- intermetallic BaCaAg$_{2}$Zn$_{2}$ (space group P$\bar{3}$m1): PBEsol unit cell volume 146.0 Å³, number of formula units Z 1, volume per atom 24.34 Å³